When MnAuSe$_{4}$ (manganese gold selenide) (P2/m) is calculated with r²SCAN, the saturation magnetisation μ_0M_s is 0.33 T and the electron spin polarisation at ε$_{F}$ is 93 %.
We ran r²SCAN on ZrTiPd (I4mm) and found that its optical dielectric constant (real part, 633 nm) is -8.0 and its ε$_{2}$ at 633 nm is 32.
When ScInS2 (P63/mmc) is calculated with r2SCAN+rVV10+SOC, the ΔH$_{f}$ is -1.6 eV atom⁻¹.
We ran r2SCAN+rVV10 shifted to the HSE06 gap on Cs2US2Cl4 (C2/m) and found that its refractive index n (λ → ∞) is 1.96, its electronic dielectric constant is 3.83, its RI at 589 nm is 2.04, its optical birefringence (λ → ∞) is 0.297, its 589 nm birefringence is 0.351 and its Abbe number V$_{d}$ is 12.